## Rh3Zr3Mg2 (P63/mcm, No. 193)
DFT-r2SCAN results
plasma frequency: 3.46 eV
rms Fermi velocity: 3.26 ×10⁵ m/s
resistivity times mean free path: 14.8 ×10⁻¹⁶ Ω m²
lowest plasma frequency: 2.95 eV
highest plasma frequency: 4.31 eV
resistivity times mean free path along best axis: 10.0 ×10⁻¹⁶ Ω m²

## Ni2GaAl (Fm-3m)
DFT-r2SCAN results
plasma frequency: 7.32 eV
rms Fermi velocity: 7.77 ×10⁵ m/s
resistivity times mean free path: 7.25 ×10⁻¹⁶ Ω m²

## Ga3IrY3 (C2/m, No. 12)
DFT-r2SCAN results
plasma frequency: 2.33 eV
rms Fermi velocity: 3.49 ×10⁵ m/s
resistivity times mean free path: 32.8 ×10⁻¹⁶ Ω m²
lowest plasma frequency: 1.67 eV
highest plasma frequency: 3.04 eV
resistivity times mean free path along best axis: 19.9 ×10⁻¹⁶ Ω m²

## Bi3Cs2 (Fmmm, No. 69)
r2SCAN+rVV10 results
plasma frequency: 0.47 eV
rms Fermi velocity: 3.05 ×10⁵ m/s
resistivity times mean free path: 705 ×10⁻¹⁶ Ω m²
lowest plasma frequency: 0.32 eV
highest plasma frequency: 0.67 eV
resistivity times mean free path along best axis: 373 ×10⁻¹⁶ Ω m²

## Ga4Au3Ba2Si (P-4m2, No. 115)
DFT-r2SCAN results
plasma frequency: 4.04 eV
rms Fermi velocity: 5.23 ×10⁵ m/s
resistivity times mean free path: 16.8 ×10⁻¹⁶ Ω m²
lowest plasma frequency: 2.39 eV
highest plasma frequency: 4.65 eV
resistivity times mean free path along best axis: 13.0 ×10⁻¹⁶ Ω m²

## Ti7AlN8 (Fm-3m, No. 225)
DFT-r2SCAN results
plasma frequency: 5.58 eV
rms Fermi velocity: 5.21 ×10⁵ m/s
resistivity times mean free path: 8.83 ×10⁻¹⁶ Ω m²

## Sc8PTe3S3 (R-3m, No. 166)
DFT-r2SCAN results
plasma frequency: 2.25 eV
rms Fermi velocity: 3.52 ×10⁵ m/s
resistivity times mean free path: 37.2 ×10⁻¹⁶ Ω m²
lowest plasma frequency: 1.09 eV
highest plasma frequency: 2.64 eV
resistivity times mean free path along best axis: 27.0 ×10⁻¹⁶ Ω m²

## InAg10Mg6 (P-31m, No. 162)
DFT-r2SCAN results
plasma frequency: 6.71 eV
rms Fermi velocity: 10.2 ×10⁵ m/s
resistivity times mean free path: 11.8 ×10⁻¹⁶ Ω m²
lowest plasma frequency: 6.65 eV
highest plasma frequency: 6.81 eV
resistivity times mean free path along best axis: 11.5 ×10⁻¹⁶ Ω m²

## Zr8Fe3Cu (C222)
DFT-r2SCAN results
plasma frequency: 2.30 eV
rms Fermi velocity: 1.84 ×10⁵ m/s
resistivity times mean free path: 19.9 ×10⁻¹⁶ Ω m²
lowest plasma frequency: 2.18 eV
highest plasma frequency: 2.51 eV
resistivity times mean free path along best axis: 16.6 ×10⁻¹⁶ Ω m²

## Zn2Au2Cu3 (C2/m, No. 12)
DFT-r2SCAN results
plasma frequency: 7.39 eV
rms Fermi velocity: 10.5 ×10⁵ m/s
resistivity times mean free path: 9.91 ×10⁻¹⁶ Ω m²
lowest plasma frequency: 7.06 eV
highest plasma frequency: 7.71 eV
resistivity times mean free path along best axis: 9.54 ×10⁻¹⁶ Ω m²

## SnZn2Ba2As4 (C2/m, No. 12)
r2SCAN+rVV10 results
plasma frequency: 1.05 eV
rms Fermi velocity: 4.36 ×10⁵ m/s
resistivity times mean free path: 264 ×10⁻¹⁶ Ω m²
lowest plasma frequency: 0.41 eV
highest plasma frequency: 1.64 eV
resistivity times mean free path along best axis: 135 ×10⁻¹⁶ Ω m²

## PdScY2O (P4/mmm, No. 123)
DFT-r2SCAN results
plasma frequency: 3.63 eV
rms Fermi velocity: 4.21 ×10⁵ m/s
resistivity times mean free path: 16.8 ×10⁻¹⁶ Ω m²
lowest plasma frequency: 2.95 eV
highest plasma frequency: 4.71 eV
resistivity times mean free path along best axis: 10.5 ×10⁻¹⁶ Ω m²